First-principles data

compound; space group; system; theory; 4ph share of heat-carrying phonon scattering at T = 300 K in HSE06 [%]; MFP below which phonons contribute 50% of κ_lat at 300 K (HSE06, BTE) [nm]
Mo2O3; P6322; temperature: 300; HSE06; 8; 27.2